Computed values

Calculations on Y2ZnO4 (C2/m, no. 12) with r2SCAN meta-GGA yield an elastic constant (C44) of 38.2 GPa, an elastic constant (C55) of 68.5 GPa, an elastic constant (C66) of 82.3 GPa, an elastic constant (C15) of -41.9 GPa, an elastic constant (C25) of -26.8 GPa and an elastic constant (C35) of -16.3 GPa.